DFT results

Ba2PbTiO6 (space group Fm-3m) | PBEsol | volume of the conventional unit cell 562.9 Å³ | number of formula units Z 4 | volume per atom 14.07 Å³
Nb4NiSi (space group P4/mcc) | r²SCAN | volume of the conventional unit cell (Z = 2) 191.3 Å³
Fe2Pd3Au (space group P4/mmm) | r²SCAN+rVV10 | volume of the conventional unit cell (6 atoms) 86.24 Å³
Li2Al2SSe3 (space group C2) | LDA | volume of the conventional unit cell (16 atoms) 343.2 Å³ | volume per atom 21.45 Å³
Mn7Al2O6 (space group C2/m) | PET-OMat-S (machine-learned potential) | volume of the conventional unit cell (30 atoms) 439.5 Å³ | volume per atom 14.65 Å³
Cu2SiS3 (space group Imm2) | r²SCAN | volume of the conventional unit cell 208.9 Å³ | number of atoms in the cell 12 | volume per atom 17.41 Å³
ZrFe2CP (space group Cmcm) | r²SCAN | volume of the conventional unit cell (20 atoms) 242.2 Å³
Zn2Sn2Bi3As (space group C2) | PBEsol | volume of the conventional unit cell (16 atoms) 504.7 Å³